DFT results

Cr4Al23 (P6_3/mmc) | hybrid DFT (HSE06) | density of states within about 0.4 eV of the Fermi level 0.334 states/eV per atom
MnPdPt4 (C2/m) | DFT (r2SCAN) (remark: not the ground state) | density of states within about 0.4 eV of the Fermi level 1.031 states/eV per atom | spin polarisation near the Fermi level 12.26 % | shear modulus (Hill average) 68.77 GPa | Young's modulus (Hill average) 186.9 GPa | largest spin moment on one atom 4.189 μB | energy of mixing from MnPt5 and MnPd5 in the C2/m structure 2.897 meV/atom
LaAuCu4 (F-43m) | v2-sregTM | density of states within about 0.4 eV of the Fermi level 0.466 states/eV per atom
Sc4BiSe3 (I4/mmm) | SCAN | density of states within about 0.4 eV of the Fermi level 0.583 states/eV per atom
In3B3N4P2 (Amm2) | SCAN+rVV10 | density of states within about 0.4 eV of the Fermi level 0.170 states/eV per atom
Fe3PdPtNi7 (Pmmm) | BLYP | density of states within about 0.4 eV of the Fermi level 0.902 states/eV per atom | spin polarisation near the Fermi level -61.62 % | largest spin moment on one atom 2.934 μB
Fe3PtNi4 (Cmmm) | hybrid DFT (HSE06) | density of states within about 0.4 eV of the Fermi level 0.289 states/eV per atom | spin polarisation near the Fermi level -26.55 % | largest spin moment on one atom 3.487 μB
CaRu2S4O2 (C2) | TASK | density of states within about 0.4 eV of the Fermi level 0.561 states/eV per atom